Within r²SCAN, HfZrTi₂N₄ (I4/mmm) is found to have a cell volume V of 172.8 Å³ and a number of formula units Z of 2.
Within PET-MAD-S 1.6+D3(BJ) (machine-learned potential), W₂MoS₆ (Cm) is found to have a cell volume of 320.5 Å³ and a number of atoms in the cell of 18.
BaPd₂O₄ (I4₁/a) was studied in r²SCAN, where its unit cell volume equals 408.5 Å³ and its number of formula units Z equals 4.
Within r2SCAN+D3(BJ), TeO2 (Pmc21) is found to have a volume of the conventional unit cell (Z = 4) of 181.3 Å³.
Within MACE-MPA-0 (machine-learned potential), Sc3CoIn2 (P4/mmm) is found to have a unit cell volume (Z = 1) of 120.4 Å³.
Within r²SCAN, Mg₃ZnSi₂O₈ (R3̄m) is found to have a cell volume (hexagonal axes) of 396.1 Å³ and a number of formula units Z of 3.
Within MACE-MPA-0 (machine-learned potential), La₃AlS (Pm3̄m) is found to have a cell volume of 163.5 Å³ and a number of atoms in the cell of 5.
Within r²SCAN, Zr₆As₂O (C2/m) is found to have a cell volume V of 333.4 Å³ and a number of atoms in the cell of 18.
Within r2SCAN+SOC, LiCu₃TiSe₄ (P4̄3m) is found to have a conventional cell volume of 185.8 Å³, a number of atoms in the cell of 9 and a volume per atom of 20.65 Å³.
Within r²SCAN, ZrTi₃N (Cmcm) is found to have a cell volume (20 atoms) of 320.2 Å³ and a volume per atom of 16.01 Å³.
Mn₅Ge₄O₁₈ (C2/m) was studied in r²SCAN, where its conventional cell volume equals 507.1 Å³, its number of formula units Z equals 2 and its volume per atom equals 9.390 Å³.
Within AM05, TiGeSi₂N₄O₂ (P1) is found to have a cell volume of 136.2 Å³, a number of atoms in the cell of 10 and a volume per atom of 13.62 Å³.
ScAu2Bi (P4/mmm) was studied in r²SCAN, where its volume of the unit cell equals 83.20 Å³ and its number of formula units Z equals 1.
MgHf3P4 (Pm-3m) was studied in WC, where its unit cell volume (Z = 1) equals 142.2 Å³.
TiIrH (P4/mmm) was studied in r²SCAN, where its unit cell volume (Z = 1) equals 31.74 Å³ and its volume per atom equals 10.58 Å³.
Within PET-OMAD-S (machine-learned potential), MgSn₂O₃ (P2₁/m) (remark: doubtful: it relaxed to a cell whose proportions differ from the given one's by over 8%) is found to have a unit-cell volume (12 atoms) of 203.1 Å³.